Simulation summary

formula & space group & method & result \\
\hline
FePd$_{12}$Sb$_3$ & P4/mmm, tetragonal & r²SCAN & energy above the hull (EAH) 46 meV/atom; cohesion energy 4.16 eV per atom; DOS at the Fermi level 0.45 per eV per atom; band-structure Sommerfeld coefficient γ$_{band}$ 16.8 mJ/(mol K²); mass density 11.16 g/cm3; energy of formation including the spin-orbit interaction -0.308 eV per atom \\
Co$_5$Ga$_3$ & Cmmm, orthorhombic & r²SCAN & energy above the hull (EAH) 4 meV/atom; cohesion energy 4.16 eV per atom; DOS at the Fermi level 0.27 per eV per atom; band-structure Sommerfeld coefficient γ$_{band}$ 5.04 mJ/(mol K²); mass density 9.03 g/cm3 \\
Ta8CN7 & Fm-3m & r²SCAN & energy above the hull (EAH) 325 meV/atom; cohesion energy 7.50 eV per atom; DOS at the Fermi level 0.40 per eV per atom; band-structure Sommerfeld coefficient γ$_{band}$ 15.0 mJ/(mol K²); mass density 15.09 g/cm3; energy of formation including the spin-orbit interaction -0.939 eV per atom \\
Cu$_2$Ni$_5$Sn & I4/mmm, tetragonal & r²SCAN & energy above the hull (EAH) 47 meV/atom; cohesion energy 4.31 eV per atom; DOS at the Fermi level 0.78 per eV per atom; band-structure Sommerfeld coefficient γ$_{band}$ 14.80 mJ/(mol K²); mass density 9.53 g/cm3; energy of formation including the spin-orbit interaction -0.021 eV per atom \\
CuNi$_8$Pt$_2$ & C2/m, monoclinic & r²SCAN & energy above the hull (EAH) 49 meV/atom; cohesion energy 4.79 eV per atom; DOS at the Fermi level 0.99 per eV per atom; band-structure Sommerfeld coefficient γ$_{band}$ 25.7 mJ/(mol K²); mass density 12.01 g/cm3; energy of formation including the spin-orbit interaction -0.023 eV per atom \\
Cu$_2$LaO$_8$Sr$_3$ & Amm2, orthorhombic & r²SCAN & energy above the hull (EAH) 11 meV/atom; cohesion energy 5.11 eV per atom; DOS at the Fermi level 0.17 per eV per atom; band-structure Sommerfeld coefficient γ$_{band}$ 5.6 mJ/(mol K²); mass density 5.99 g/cm3 \\
CsPb$_2$Sb$_2$Tl & P-3m1, trigonal & r²SCAN+rVV10 & energy above the hull (EAH) 11 meV/atom; cohesion energy 2.73 eV per atom; DOS at the Fermi level 0.36 per eV per atom; band-structure Sommerfeld coefficient γ$_{band}$ 5.10 mJ/(mol K²); mass density 7.64 g/cm3; energy of formation including the spin-orbit interaction -0.228 eV per atom \\
Ca$_3$Mg$_4$Pd$_4$ & Immm, orthorhombic & r²SCAN & energy above the hull (EAH) 49 meV/atom; cohesion energy 3.25 eV per atom; DOS at the Fermi level 0.40 per eV per atom; band-structure Sommerfeld coefficient γ$_{band}$ 10.2 mJ/(mol K²); mass density 4.48 g/cm3 \\
CaGe$_3$Ir & I4mm, tetragonal & r²SCAN & energy above the hull (EAH) 1 meV/atom; cohesion energy 4.70 eV per atom; DOS at the Fermi level 0.32 per eV per atom; band-structure Sommerfeld coefficient γ$_{band}$ 3.75 mJ/(mol K²); mass density 7.67 g/cm3; energy of formation including the spin-orbit interaction -0.529 eV per atom \\
GaLaNi$_2$ & Pmma, orthorhombic & r²SCAN & energy above the hull (EAH) 5 meV/atom; cohesion energy 4.53 eV per atom; DOS at the Fermi level 0.50 per eV per atom; band-structure Sommerfeld coefficient γ$_{band}$ 4.72 mJ/(mol K²); mass density 7.65 g/cm3 \\
Au$_5$Ca$_2$Si$_3$ & Cmc2$_1$, orthorhombic & r²SCAN & energy above the hull (EAH) 77 meV/atom; cohesion energy 3.99 eV per atom; DOS at the Fermi level 0.33 per eV per atom; band-structure Sommerfeld coefficient γ$_{band}$ 7.8 mJ/(mol K²); mass density 9.97 g/cm3; energy of formation including the spin-orbit interaction -0.479 eV per atom \\
Co$_3$Pt & C2/m, monoclinic & r²SCAN & energy above the hull (EAH) 87 meV/atom; cohesion energy 4.99 eV per atom; DOS at the Fermi level 0.73 per eV per atom; band-structure Sommerfeld coefficient γ$_{band}$ 6.92 mJ/(mol K²); mass density 12.72 g/cm3; energy of formation including the spin-orbit interaction -0.027 eV per atom \\
O$_8$W$_3$ & Cmmm, orthorhombic & r²SCAN+U & energy above the hull (EAH) 14 meV/atom; DOS at the Fermi level 0.07 per eV per atom; band-structure Sommerfeld coefficient γ$_{band}$ 1.9 mJ/(mol K²); mass density 8.92 g/cm3; DOS at the Fermi level (SOC included) 0.07 per eV per atom \\
Pt$_5$V$_3$ & P4/mmm, tetragonal & r²SCAN & energy above the hull (EAH) 37 meV/atom; cohesion energy 5.90 eV per atom; DOS at the Fermi level 0.69 per eV per atom; band-structure Sommerfeld coefficient γ$_{band}$ 13.12 mJ/(mol K²); mass density 16.27 g/cm3; energy of formation including the spin-orbit interaction -0.581 eV per atom \\
AlB$_4$Nb & Immm, orthorhombic & r²SCAN & energy above the hull (EAH) 33 meV/atom; cohesion energy 6.20 eV per atom; DOS at the Fermi level 0.17 per eV per atom; band-structure Sommerfeld coefficient γ$_{band}$ 2.46 mJ/(mol K²); mass density 5.06 g/cm3 \\
CuNiCo4Se8 & F-43m & r²SCAN & energy above the hull (EAH) 4 meV/atom; cohesion energy 3.76 eV per atom; DOS at the Fermi level 0.54 per eV per atom; band-structure Sommerfeld coefficient γ$_{band}$ 17.8 mJ/(mol K²); mass density 6.79 g/cm3 \\
Al$_3$Pt$_{12}$W & P4/mmm, tetragonal & r²SCAN & energy above the hull (EAH) 19 meV/atom; cohesion energy 6.04 eV per atom; DOS at the Fermi level 0.49 per eV per atom; band-structure Sommerfeld coefficient γ$_{band}$ 18.2 mJ/(mol K²); mass density 18.14 g/cm3; energy of formation including the spin-orbit interaction -0.583 eV per atom \\
Er$_2$Ni$_3$Si$_5$ & Ibam, orthorhombic & r²SCAN & energy above the hull (EAH) 0.0 meV/atom; DOS at the Fermi level 0.24 per eV per atom; band-structure Sommerfeld coefficient γ$_{band}$ 5.7 mJ/(mol K²); mass density 7.41 g/cm3 \\
Ca3NiPd8 & R-3m & r²SCAN & energy above the hull (EAH) 28 meV/atom; cohesion energy 4.17 eV per atom; DOS at the Fermi level 0.44 per eV per atom; band-structure Sommerfeld coefficient γ$_{band}$ 12.5 mJ/(mol K²); mass density 7.98 g/cm3 \\
Cu$_6$Sr$_2$Zn$_3$ & R-3c, rhombohedral & r²SCAN & energy above the hull (EAH) 59 meV/atom; cohesion energy 2.94 eV per atom; DOS at the Fermi level 0.43 per eV per atom; band-structure Sommerfeld coefficient γ$_{band}$ 11.0 mJ/(mol K²); mass density 6.63 g/cm3 \\
TiVMoPt & F-43m & r²SCAN & energy above the hull (EAH) 91 meV/atom; cohesion energy 5.65 eV per atom; DOS at the Fermi level 1.16 per eV per atom; band-structure Sommerfeld coefficient γ$_{band}$ 10.92 mJ/(mol K²); mass density 10.9 g/cm3; energy of formation including the spin-orbit interaction -0.493 eV per atom \\
FeMn$_2$Zr$_3$ & P4/mmm, tetragonal & r²SCAN & energy above the hull (EAH) 119 meV/atom; cohesion energy 4.71 eV per atom; DOS at the Fermi level 0.96 per eV per atom; band-structure Sommerfeld coefficient γ$_{band}$ 13.50 mJ/(mol K²); mass density 6.69 g/cm3 \\
Cu$_2$LaRh$_3$ & P6/mmm, hexagonal & r²SCAN & energy above the hull (EAH) 17 meV/atom; cohesion energy 5.03 eV per atom; DOS at the Fermi level 0.72 per eV per atom; band-structure Sommerfeld coefficient γ$_{band}$ 10.14 mJ/(mol K²); mass density 9.63 g/cm3 \\
Mg2NbIr3 & Cmmm & r²SCAN & energy above the hull (EAH) 0.0 meV/atom; cohesion energy 5.79 eV per atom; DOS at the Fermi level 0.19 per eV per atom; band-structure Sommerfeld coefficient γ$_{band}$ 2.70 mJ/(mol K²); mass density 13.01 g/cm3; energy of formation including the spin-orbit interaction -0.563 eV per atom \\